Computed values

Within r²SCAN, LiRh2Ga (Fm-3m) is found to have a hull distance of 9 meV per atom, an energy of cohesion of 4.38 eV/atom, a DOS at E$_F$ of 0.52 per eV per atom, an unenhanced Sommerfeld coefficient γ of 4.88 mJ/(mol K²) and a density of 9.18 g/cm^3.
Ca2Pt3Al9 (C2/c) was studied in r²SCAN, where its hull distance equals 0.0 meV per atom, its energy of cohesion equals 4.69 eV/atom, its DOS at E$_F$ equals 0.16 per eV per atom, its unenhanced Sommerfeld coefficient γ equals 5.2 mJ/(mol K²), its density equals 6.36 g/cm^3 and its ΔH$_f$ (incl. SOC) equals -0.864 eV/atom.
AgAuZn$_4$ (C2/m, No. 12) was studied in r²SCAN, where its hull distance equals 64 meV per atom, its energy of cohesion equals 2.10 eV/atom, its DOS at E$_F$ equals 0.21 per eV per atom, its unenhanced Sommerfeld coefficient γ equals 2.94 mJ/(mol K²), its density equals 10.37 g/cm^3 and its ΔH$_f$ (incl. SOC) equals -0.076 eV/atom.
Within r²SCAN, LaCo$_4$P$_{12}$ (Im$\bar{3}$, No. 204) is found to have a hull distance of 103 meV per atom, an energy of cohesion of 4.30 eV/atom, a DOS at E$_F$ of 0.51 per eV per atom, an unenhanced Sommerfeld coefficient γ of 20.2 mJ/(mol K²) and a density of 5.22 g/cm^3.
La3Au4In4 (Immm) was studied in r²SCAN, where its hull distance equals 32 meV per atom, its energy of cohesion equals 3.95 eV/atom, its DOS at E$_F$ equals 0.66 per eV per atom, its unenhanced Sommerfeld coefficient γ equals 17.2 mJ/(mol K²), its density equals 10.17 g/cm^3 and its ΔH$_f$ (incl. SOC) equals -0.787 eV/atom.
Within r2SCAN+rVV10, SrLaSe$_2$ (R$\bar{3}$m, No. 166) is found to have a hull distance of 48 meV per atom, an energy of cohesion of 5.18 eV/atom, a DOS at E$_F$ of 0.44 per eV per atom, an unenhanced Sommerfeld coefficient γ of 4.16 mJ/(mol K²) and a density of 5.51 g/cm^3.
Within r²SCAN, Ag$_6$InGa$_8$ (R$\bar{3}$, No. 148) is found to have a hull distance of 66 meV per atom, an energy of cohesion of 2.77 eV/atom, a DOS at E$_F$ of 0.28 per eV per atom, an unenhanced Sommerfeld coefficient γ of 9.8 mJ/(mol K²) and a density of 7.97 g/cm^3.
Within r2SCAN+U+rVV10, Rb2CrI4 (I4/mmm) is found to have a hull distance of 26 meV per atom, a DOS at E$_F$ of 0.11 per eV per atom, an unenhanced Sommerfeld coefficient γ of 1.75 mJ/(mol K²), a density of 4.19 g/cm^3 and a ΔH$_f$ (incl. SOC) of -1.187 eV/atom.